Mo-Sn compound Mo3Sn [P4/mmm, #123]
functional: hybrid DFT (HSE06)
lowest optical phonon at the zone centre (negative if imaginary): -129.5 cm⁻¹

Mo-Ni compound MoNi2 [Fd-3m, #227]
functional: DFT (PBEsol)
lowest optical phonon at the zone centre (negative if imaginary): 110.1 cm⁻¹

CdZn4S2Te3 [R3m, #160], +1.6% (10-10) biaxial strain, out-of-plane dimension fixed
functional: Stillinger-Weber (force field)
lowest optical phonon at the zone centre (negative if imaginary): 38.86 cm⁻¹

Pd2CuIn [P4/mmm]
functional: DFT (r2SCAN)
lowest optical phonon at the zone centre (negative if imaginary): 111.1 cm⁻¹
resistivity from phonons at 300 K (in the basal plane): 9.805 μΩ cm
resistivity from phonons at 300 K (along c): 5.595 μΩ cm
electron-phonon coupling constant λ: 0.166
electrons' mean free path at 300 K: 23.75 nm

lead cadmium sulfide Pb2CdS3 [Immm, #71], under biaxial strain of +4.5% in the (001) plane
functional: PET-MAD-S 1.6 (machine-learned potential)
lowest optical phonon at the zone centre (negative if imaginary): -82.97 cm⁻¹

ordered Si0.5Sn0.5 [P6_3mc, #186], -1.5% (0001) biaxial strain, out-of-plane dimension fixed
functional: DFT (PBEsol)
lowest optical phonon at the zone centre (negative if imaginary): 34.33 cm⁻¹

B19 MoIr
functional: DFT (r2SCAN)
lowest optical phonon at the zone centre (negative if imaginary): 94.56 cm⁻¹

cesium yttrium cadmium chloride CsYCdCl6 [P312, #149], at the lattice parameters of CsYCdBr6
functional: DFT (PBEsol)
lowest optical phonon at the zone centre (negative if imaginary): 19.52 cm⁻¹
mean electronic relative permittivity: 2.495
long-wavelength refractive index (mean over directions): 1.579
birefringence (extraordinary less ordinary index): -0.119